Au1 Pt1 in P4/nmm, neutral missing Au atom, 36-atom cell; DFT-LDA; density of states within about 0.4 eV of the Fermi level: 0.926 states/eV per atom
C1 Ge2 Pt3 Ti3 in I$\bar{4}$m2; PET-OMAD-S (machine-learned potential); energy of formation: -0.4 eV per atom
Br6 Ge1 In1 Rb1 in P312; r²SCAN; lowest optical phonon at the zone centre (negative if imaginary): 15.98 cm⁻¹; mean electronic relative permittivity: 3.374; long-wavelength refractive index (mean over directions): 1.837
non-crystalline Al$_{17.5}$Si$_{10.4}$B$_{7.2}$Mg$_{4.8}$O$_{55.3}$N$_{4.8}$; r2SCAN with HSE06's shift (remark: a learned potential made the glass); theoretical Tauc gap: 5.915 eV; refractive index at 633 nm: 1.624
Si1 Ta1 Zr1 in I4/mmm; r²SCAN; shear modulus: 73.8 GPa; Young's modulus: 192 GPa; Poisson ratio: 0.30; density: 9.16 g/cm³; hydrostatic bulk modulus: 161 GPa; universal anisotropy index: 4.4
Li1 Pd1 Zr1 in Fmm2; HISS; density of states within about 0.4 eV of the Fermi level: 0.412 states/eV per atom
Hf1 Ir1 Pt2 in P4/mmm; r²SCAN; field gradient's asymmetry (Hf): 0.00
Ba2 P1 Pd6 Sb1 in R$\bar{3}$m; r²SCAN; energy of formation: -0.8 eV per atom
cubic Laves phase Be$_{2}$Cu; DFT-LDA; energy of formation: -0.2 eV per atom
amorphous Al36Si28Ti22Y14 oxide; r²SCAN (remark: a learned potential made the glass); static dielectric constant: 10.635
Cd4 S1 Se1 Te2 in I$\bar{4}$; r2SCAN+rVV10; density: 5.57 g/cm³; energy above competing phases: 14 meV/atom; cohesive energy: 2.64 eV/atom
Cs2NaIrF6 in Fm-3m; r²SCAN; field gradient Vzz (Cs): 0.00 ×10²¹ V/m²; field gradient Vzz (Na): 0.00 ×10²¹ V/m²; field gradient Vzz (Ir): 0.00 ×10²¹ V/m²; field gradient Vzz (F): 15.6 ×10²¹ V/m²; field gradient's asymmetry (F): 0.00
B1 Br6 Zr4 in Pbam; HSE; theoretical band gap: 0.0 eV
B2 Ce1 O6 Rb3 in P$\bar{3}$m1; r2SCAN+U; net moment: 0.1 μB per atom
NiAs-type SnCu, +2% biaxial strain in the (0001) plane, other dimensions held; PET-MAD-S 1.6 (machine-learned potential); lowest optical phonon at the zone centre (negative if imaginary): 89.54 cm⁻¹
Si1 Sn1 Sr1 in C2/m; HSE; theoretical band gap with spin-orbit coupling: 0.00 eV
Al16 Sb15 Si1 in I$\bar{4}$3m; r²SCAN; energy of formation: -0.2 eV per atom
Al1 Rh5 Sc6 in Immm; r²SCAN; electrons per atom (filled shells, Sc 3d): 1.8; band centre from the Fermi level (filled shells, Sc 3d): -2.45 eV; electrons per atom (filled shells, Rh 4d): 8.4; band centre from the Fermi level (filled shells, Rh 4d): -2.84 eV; electrons per atom (filled shells, Al 3p): 2.5; band centre from the Fermi level (filled shells, Al 3p): -2.60 eV
CsMgCrF6 in P312; r2SCAN+U; quadrupole coupling size (Mg): 2.65 MHz; highest NQR line (Mg): 0.796 MHz; field gradient Vzz (Cr): 0.75 ×10²¹ V/m²; field gradient's asymmetry (Cr): 0.00; quadrupole coupling size (Cr): 2.72 MHz; highest NQR line (Cr): 1.36 MHz
NaGeCl3 in P21/c; r2SCAN+rVV10; hole density of states mass: 3.3 m_e; effective density of valence states at 300 K: 1.5e+20 per cm³; distance to the next valence band: 0.00 eV
crystalline HfW on amorphous HfO2 with 2 O/nm² between them; r²SCAN (remark: a learned potential made the glass); work function of the parted electrode: 4.377 eV; unrelaxed work of separation: 3.498 J/m²
CsNbF6 in R-3, electrons; HSE06 + spin-orbit coupling (remark: The electrons are so heavy that they may hop rather than move in bands, which the calculation assumes); Seebeck coefficient at 300 K (doping 1e+18 per cm³): -826 μV/K; Seebeck coefficient at 300 K (doping 1e+19 per cm³): -628 μV/K; Seebeck coefficient at 300 K (doping 1e+20 per cm³): -430 μV/K; Seebeck coefficient at 300 K (doping 1e+21 per cm³): -230 μV/K
hcp Rh in P63/mmc; PET-OMAD-S (machine-learned potential); bulk modulus: 300 GPa [measured: Rh (Fm-3m): bulk modulus = 282 GPa (298 K)]
N2 Sb1 Zr2 in P$\bar{3}$m1, rich: N; r²SCAN; surface energy of the lowest termination of the easiest face at the N-rich limit: 0.49 J/m²; work function of the lowest termination of the easiest face at the N-rich limit: 5.10 eV
In1 Lu1 Sn2 in P4/nmm; r²SCAN; lattice constant a: 4.405 Å; lattice constant c: 10.13 Å; density: 8.905 g/cm³; mean distance to the nearest neighbour: 3.121 Å; shortest distance from Sn to its first shell of neighbours: 3.115 Å; longest distance from Sn to its first shell of neighbours: 3.487 Å
Be1 Cd1 Se2 in Pna2$_{1}$, Li replacing Cd, in the growth that favours it most; r2SCAN with HSE06 band edges (remark: further charges may be stable); formation energy with Fermi level at valence band top (charge 0): 0.90 eV; formation energy with Fermi level at valence band top (charge -1): 1.19 eV
Ga4 Sb2 Sn1 Te1 in I$\bar{4}$2m, at 600 K; r2SCAN+rVV10; lattice thermal conductivity (a): 6.6 W/(m K); lattice thermal conductivity (b): 6.6 W/(m K); lattice thermal conductivity (c): 6.0 W/(m K)
Cr2 Cu1 Ga2 Ni2 Ru1 in C222; GGA-PBEsol (remark: not the ground state); lowest optical phonon at the zone centre (negative if imaginary): 79.69 cm⁻¹
B1 N3 Sr3 in P4/mmm, missing N atom, site 1c at 0.5 0.5 0; r2SCAN with HSE06 band edges (remark: further charges may be stable); emission width at 300 K (hole capture at charge +1): 0.37 eV
Lu2Ge2O7 in C2/m; SevenNet-l3i5 (machine-learned potential) (remark: without LO-TO splitting); top optical phonon: 927 cm⁻¹
Fe1 O24 P6 W3 in P1; r2SCAN+U and HSE06 (remark: signs depend on the cell's orientation); piezoelectric strain coefficient (d11): 0.4 pC/N; piezoelectric strain coefficient (d12): -0.9 pC/N; piezoelectric strain coefficient (d13): -1.3 pC/N; piezoelectric strain coefficient (d14): 0.3 pC/N; piezoelectric strain coefficient (d15): 4.2 pC/N; piezoelectric strain coefficient (d16): -1.9 pC/N
AlGa3As2Sb2 in C2; r²SCAN; energy of formation: -0.4 eV per atom